Calculations on BaCu2As2 in I4/mmm with r2SCAN yield an ε_2 at 0.5 eV excluding the intraband (Drude) term of 33, an ε_2 at 0.75 eV excluding the intraband (Drude) term of 39, an ε_2 at 1 eV excluding the intraband (Drude) term of 19, an ε_2 at 1.25 eV excluding the intraband (Drude) term of 8.0, an ε_2 at 1.5 eV excluding the intraband (Drude) term of 4.4 and an ε_2 at 2 eV excluding the intraband (Drude) term of 3.2.
Calculations on Y5IrAu2 in Pbam with r2SCAN yield an ε_2 at 3 eV excluding the intraband (Drude) term of 8.7 and an ε_2 at 5 eV excluding the intraband (Drude) term of 7.8.
With r2SCAN, we obtain for Nb4SbS8 in P6_3/mmc an ε_2 at 0.5 eV excluding the intraband (Drude) term of 2.2, an ε_2 at 0.75 eV excluding the intraband (Drude) term of 4.5, an ε_2 at 1 eV excluding the intraband (Drude) term of 5.6, an ε_2 at 1.25 eV excluding the intraband (Drude) term of 4.3, an ε_2 at 1.5 eV excluding the intraband (Drude) term of 5.1 and an ε_2 at 2 eV excluding the intraband (Drude) term of 7.9.
Calculations on AgPdSe2 in R-3m with r2SCAN yield an ε_2 at 0.5 eV excluding the intraband (Drude) term of 52, an ε_2 at 0.75 eV excluding the intraband (Drude) term of 57, an ε_2 at 1 eV excluding the intraband (Drude) term of 45, an ε_2 at 1.25 eV excluding the intraband (Drude) term of 31, an ε_2 at 1.5 eV excluding the intraband (Drude) term of 27 and an ε_2 at 2 eV excluding the intraband (Drude) term of 14.
Calculations on B2 YPd with r2SCAN yield an ε_2 at 3 eV excluding the intraband (Drude) term of 5.3 and an ε_2 at 5 eV excluding the intraband (Drude) term of 10.
Calculations on Sc3RuIn3Si2 in P-62m with r2SCAN yield an ε_2 at 3 eV excluding the intraband (Drude) term of 22 and an ε_2 at 5 eV excluding the intraband (Drude) term of 9.6.
With r2SCAN, we obtain for LuRu4B4 in I41/acd an ε_2 at 3 eV excluding the intraband (Drude) term of 18 and an ε_2 at 5 eV excluding the intraband (Drude) term of 8.7.
Calculations on Y2Pd3ZnSi4 in P-4m2 with r2SCAN yield an ε_2 at 3 eV excluding the intraband (Drude) term of 12 and an ε_2 at 5 eV excluding the intraband (Drude) term of 7.8.
With r2SCAN, we obtain for BaCu5P3 in Cmcm an ε_2 at 3 eV excluding the intraband (Drude) term of 13 and an ε_2 at 5 eV excluding the intraband (Drude) term of 8.3.
Calculations on NbZnGa2 in I-4m2 with r2SCAN yield an ε_2 at 0.5 eV excluding the intraband (Drude) term of 6.5, an ε_2 at 0.75 eV excluding the intraband (Drude) term of 15, an ε_2 at 1 eV excluding the intraband (Drude) term of 24, an ε_2 at 1.25 eV excluding the intraband (Drude) term of 22, an ε_2 at 1.5 eV excluding the intraband (Drude) term of 13 and an ε_2 at 2 eV excluding the intraband (Drude) term of 15.
Calculations on Sc3Ir2PdSn3 in P-62m with r2SCAN yield an ε_2 at 0.5 eV excluding the intraband (Drude) term of 43, an ε_2 at 0.75 eV excluding the intraband (Drude) term of 18, an ε_2 at 1 eV excluding the intraband (Drude) term of 12, an ε_2 at 1.25 eV excluding the intraband (Drude) term of 28, an ε_2 at 1.5 eV excluding the intraband (Drude) term of 24 and an ε_2 at 2 eV excluding the intraband (Drude) term of 17.
With r2SCAN, we obtain for NbAuGa in P2_1/m an ε_2 at 0.5 eV excluding the intraband (Drude) term of 32, an ε_2 at 0.75 eV excluding the intraband (Drude) term of 24, an ε_2 at 1 eV excluding the intraband (Drude) term of 22, an ε_2 at 1.25 eV excluding the intraband (Drude) term of 23, an ε_2 at 1.5 eV excluding the intraband (Drude) term of 25 and an ε_2 at 2 eV excluding the intraband (Drude) term of 24.
Calculations on Sc2NS in P6_3/mmc with r2SCAN yield an ε_2 at 0.5 eV excluding the intraband (Drude) term of 0.07, an ε_2 at 0.75 eV excluding the intraband (Drude) term of 0.43, an ε_2 at 1 eV excluding the intraband (Drude) term of 1.7, an ε_2 at 1.25 eV excluding the intraband (Drude) term of 5.5, an ε_2 at 1.5 eV excluding the intraband (Drude) term of 7.3 and an ε_2 at 2 eV excluding the intraband (Drude) term of 9.0.
With r²SCAN+U, we obtain for CoSc2IrO8 in Cmmm an ε_2 at 3 eV excluding the intraband (Drude) term of 4.4 and an ε_2 at 5 eV excluding the intraband (Drude) term of 2.0.
Calculations on Y2PO in Pmmn with r2SCAN yield an ε_2 at 0.5 eV excluding the intraband (Drude) term of 2.0, an ε_2 at 0.75 eV excluding the intraband (Drude) term of 1.9, an ε_2 at 1 eV excluding the intraband (Drude) term of 8.5, an ε_2 at 1.25 eV excluding the intraband (Drude) term of 13, an ε_2 at 1.5 eV excluding the intraband (Drude) term of 6.7 and an ε_2 at 2 eV excluding the intraband (Drude) term of 3.0.
With r2SCAN, we obtain for YNi4Sn12 in Im-3 an ε_2 at 3 eV excluding the intraband (Drude) term of 17 and an ε_2 at 5 eV excluding the intraband (Drude) term of 5.2.
Calculations on Tm3Ni6Ga2 in Im-3m with r2SCAN yield an ε_2 at 0.5 eV excluding the intraband (Drude) term of 88, an ε_2 at 0.75 eV excluding the intraband (Drude) term of 68, an ε_2 at 1 eV excluding the intraband (Drude) term of 35, an ε_2 at 1.25 eV excluding the intraband (Drude) term of 25, an ε_2 at 1.5 eV excluding the intraband (Drude) term of 27 and an ε_2 at 2 eV excluding the intraband (Drude) term of 27.
With r2SCAN, we obtain for ordered ZrSb0.5P0.5 in P6_3/mmc an ε_2 at 3 eV excluding the intraband (Drude) term of 19 and an ε_2 at 5 eV excluding the intraband (Drude) term of 8.9.